DFT results

crystal	space group	system	theory	result	lab value
trigonal strontium disilicide	P-3m1, trigonal	-	r²SCAN	mass density 3.39 g/cm^3; E_compound − E_competing phases 6 meV per atom; cohesive energy 4.13 eV per atom; N(E_F) 0.17 per eV per atom	SrSi2 (cubic, P4332): density 3.35 g/cm³
tetragonal Cs2InBi	I-4, tetragonal	treated as non-magnetic	r²SCAN	mass density 4.67 g/cm^3; cohesive energy 1.89 eV per atom	-
monoclinic sodium metaantimonite	C2/c, monoclinic	-	r²SCAN	mass density 4.75 g/cm^3; E_compound − E_competing phases 13 meV per atom; cohesive energy 3.94 eV per atom	-
orthorhombic Nb3N3Br2F	Pmmn, orthorhombic	-	r²SCAN+rVV10	mass density 4.83 g/cm^3; E_compound − E_competing phases 75 meV per atom; cohesive energy 5.72 eV per atom; N(E_F) 0.26 per eV per atom	-
tetragonal RbVNF3	P4mm, tetragonal	-	r²SCAN	mass density 3.51 g/cm^3; E_compound − E_competing phases 324 meV per atom; cohesive energy 4.49 eV per atom	-
xenotime YPO4	I41/amd	-	r²SCAN	mass density 4.25 g/cm^3; E_compound − E_competing phases -193 meV per atom; cohesive energy 6.45 eV per atom	density 4.307 g/cm³ (xenotime, 298 K)
hexagonal Pd3Ga	P63/mmc, hexagonal	-	GGA-PBE	mass density 10.68 g/cm^3; E_compound − E_competing phases 50 meV per atom; cohesive energy 3.88 eV per atom; N(E_F) 0.85 per eV per atom	-
orthorhombic Rb2HgS2	Ibam, orthorhombic	-	r²SCAN	mass density 4.46 g/cm^3; cohesive energy 2.53 eV per atom	-
tetragonal LiCa3NbN4	I41/a, tetragonal	-	r²SCAN	mass density 3.08 g/cm^3; E_compound − E_competing phases 67 meV per atom; cohesive energy 4.89 eV per atom	-
orthorhombic ZnThSnBr8	P222, orthorhombic	-	optB86b-vdW	mass density 5.24 g/cm^3	-
orthorhombic CsYCdSe3	Cmcm, orthorhombic	-	r²SCAN	mass density 4.93 g/cm^3; E_compound − E_competing phases -8 meV per atom	density 5.114 g/cm³ (orthorhombic, 153 K, calculated from X-ray cell)
hexagonal Nb2SiAs	P63/mmc, hexagonal	-	GGA-PBEsol	mass density 7.001 g/cm^3; average nearest-neighbor distance 2.535 Å; lattice constant a 3.634 Å; lattice parameter c 11.98 Å; mean Si-site bond distance (CN = 6) 2.488 Å	-
ScSnS2Cl	Pnma	no spin	GGA-PBE	mass density 3.13 g/cm^3; cohesive energy 4.36 eV per atom	-
cubic Mn3Ru	Fm-3m, cubic	-	r²SCAN	mass density 7.88 g/cm^3; cohesive energy 4.11 eV per atom; N(E_F) 0.61 per eV per atom	-
orthorhombic Li2SiSe3	Cmc21, orthorhombic	-	r²SCAN	mass density 3.35 g/cm^3; cohesive energy 3.57 eV per atom	-
monoclinic IrSbP	P21/c, monoclinic	-	r²SCAN	mass density 10.23 g/cm^3; E_compound − E_competing phases -11 meV per atom; cohesive energy 4.98 eV per atom	-
monoclinic Co2O2(SO4)·3H2O	Cc, monoclinic	treated as non-magnetic	r²SCAN+rVV10	mass density 3.40 g/cm^3; cohesive energy 4.13 eV per atom	-
GdLuO3	Pnma	-	GGA-PBE	mass density 8.98 g/cm^3; E_compound − E_competing phases 62 meV per atom; cohesive energy 6.87 eV per atom	-
tetragonal Na2Li5O2Cl3	I4/mmm, tetragonal	-	r²SCAN	mass density 2.17 g/cm^3; E_compound − E_competing phases 70 meV per atom; cohesive energy 3.59 eV per atom	-
hexagonal CsScCl3	P63/mmc, hexagonal	-	r²SCAN	mass density 3.23 g/cm^3; E_compound − E_competing phases 6 meV per atom; cohesive energy 4.02 eV per atom; N(E_F) 0.12 per eV per atom	-
cubic RaHfS3	Pm-3m, cubic	-	r²SCAN+rVV10	mass density 6.64 g/cm^3; E_compound − E_competing phases -10 meV per atom; cohesive energy 5.65 eV per atom	-
Rb2SrV4O12	P4/mmm	-	r²SCAN+rVV10	mass density 3.21 g/cm^3; E_compound − E_competing phases 25 meV per atom; cohesive energy 5.72 eV per atom	-
hexagonal KZnN	P-6m2, hexagonal	-	r²SCAN	mass density 3.99 g/cm^3; E_compound − E_competing phases 113 meV per atom; cohesive energy 2.40 eV per atom	-
hexagonal molybdic anhydride	P63/m, hexagonal	-	r²SCAN+rVV10	mass density 3.99 g/cm^3; E_compound − E_competing phases 57 meV per atom; cohesive energy 5.67 eV per atom	MoO3 (orthorhombic, Pnma): density 4.692 g/cm³; MoO3 (rhombic, Pnma): cohesive energy 5.5367 eV per atom (0 K)